First-principles data

Calculations on Ac<sub>2</sub>CoNpO<sub>6</sub> (No. 14) with DFT (r2SCAN) yield a volume of the conventional unit cell (20 atoms) of 299.0 Å³.

Calculations on O<sub>3</sub>PbSn (No. 99) with DFT-PBEsol yield a volume of the unit cell of 68.73 Å³ and a number of formula units Z of 1.